{"formula": "Ta4N", "sg": "R-3m, rhombohedral", "xc": "r2SCAN", "volume of the unit cell (hexagonal axes, Z = 3) [Å³]": 232.1}
{"formula": "GaBP2", "sg": "P-4m2, tetragonal", "xc": "LDA", "volume of the unit cell [Å³]": 61.48, "number of formula units Z": 1}